Ca2AgAu3Ge4 (P-4m2) / r2SCAN / width of hyperbolic range: 0.00 eV / mean interband ε2 from 800 to 2500 nm: 34
EuAg2Zn3 (P6/mmm) / r2SCAN / width of hyperbolic range: 0.00 eV / mean interband ε2 from 800 to 2500 nm: 41
Sr2MgRh2 (Immm) / r2SCAN / width of hyperbolic range: 0.00 eV / mean interband ε2 from 800 to 2500 nm: 16
Ca2Ni4ZnGe3 (P-4m2) / r2SCAN / width of hyperbolic range: 0.00 eV / mean interband ε2 from 800 to 2500 nm: 33
BaYAu2 (P4/mmm) / r2SCAN / width of hyperbolic range: 0.00 eV / mean interband ε2 from 800 to 2500 nm: 25
CaAg4Zn2 (I4/mmm) / r2SCAN / width of hyperbolic range: 0.00 eV / mean interband ε2 from 800 to 2500 nm: 41
YSc5Mg6 (Immm) / r2SCAN / width of hyperbolic range: 0.00 eV / mean interband ε2 from 800 to 2500 nm: 21
Rh4Ir (I4/m) / r2SCAN / width of hyperbolic range: 0.00 eV / mean interband ε2 from 800 to 2500 nm: 64
La4ZnGaO (Cmcm) / r2SCAN / width of hyperbolic range: 0.00 eV / mean interband ε2 from 800 to 2500 nm: 31
Y4MgZn5 (P4/mmm) / r2SCAN / width of hyperbolic range: 0.00 eV / mean interband ε2 from 800 to 2500 nm: 35
Ca3Au3Al (C2/m) / r2SCAN / width of hyperbolic range: 0.00 eV / mean interband ε2 from 800 to 2500 nm: 40
Ti3MoRh2 (P4/mmm) / r2SCAN / width of hyperbolic range: 0.00 eV / mean interband ε2 from 800 to 2500 nm: 50
TiPdCd (P4/nmm) / r2SCAN / width of hyperbolic range: 0.00 eV / mean interband ε2 from 800 to 2500 nm: 36
SrLaN4 (C2) / r2SCAN / width of hyperbolic range: 1.29 eV / mean interband ε2 from 800 to 2500 nm: 11
Ca2Ag2Au3 (C2/m) / r2SCAN / width of hyperbolic range: 0.00 eV / mean interband ε2 from 800 to 2500 nm: 37
SrPd6In6 (Immm) / r2SCAN / width of hyperbolic range: 0.00 eV / mean interband ε2 from 800 to 2500 nm: 39
Sc3Se4 (C2/m) / r2SCAN / width of hyperbolic range: 0.00 eV / mean interband ε2 from 800 to 2500 nm: 3.0
Hf3Cu2Zn9 (Immm) / r2SCAN / width of hyperbolic range: 0.00 eV / mean interband ε2 from 800 to 2500 nm: 41
Ca2PdAl (R3m) / r²SCAN+rVV10 / width of hyperbolic range: 0.00 eV / mean interband ε2 from 800 to 2500 nm: 18
In5Sn2 (C2/m) / r2SCAN / width of hyperbolic range: 0.00 eV / mean interband ε2 from 800 to 2500 nm: 56
Ca8Pt2Sb (C2/m) / r2SCAN / width of hyperbolic range: 0.00 eV / mean interband ε2 from 800 to 2500 nm: 27
Ag5InSn (P4/mmm) / r2SCAN / width of hyperbolic range: 0.00 eV / mean interband ε2 from 800 to 2500 nm: 25
Y2Rh3PtGe4 (P-4m2) / r2SCAN / width of hyperbolic range: 0.00 eV / mean interband ε2 from 800 to 2500 nm: 42
Mg2AgGa3 (Pmm2) / r2SCAN / width of hyperbolic range: 0.00 eV / mean interband ε2 from 800 to 2500 nm: 35